Formula  Symmetry  System  Functional  Electronic heat capacity coefficient γ [mJ/(mol K²)]
Ti-Mo-Pd compound Ti₃Mo₂Pd  #123  -  PBEsol+DMFT  17.148
Nb-Co compound NbCo₃  #139  -  PBEsol+DMFT  27.100
yttrium nickel germanide YNi₂Ge₂  #69  -  PBEsol+DMFT  8.545
Pd-In compound Pd₃In  #221  -  PBEsol+DMFT  4.728
InV₄C₂As  #187  -  PBEsol+DMFT  14.408
tantalum molybdenum silicide TaMoSi  #189  -  PBEsol+DMFT  2.439
scandium iron ruthenium silicide Sc₃Fe₂RuSi₃  #38  (001) in-plane biaxial strain of -1.2%  PBEsol+DMFT  16.353
Ta6FeP2  P-62m  -  PBEsol+DMFT  17.190
VRh3  Pm-3m  +2.4% biaxial strain in the (111) plane  PBEsol+DMFT  7.060
cobalt telluride Co₅Te₆  #148  (101̄1) surface plane, slab thickness = 10.8 Å  PBEsol+DMFT  43.69
Rh-Au compound RhAu  #141  -  PBEsol+DMFT  14.146
T′-CuLa₂O₄  -  -  PBEsol+DMFT  2.702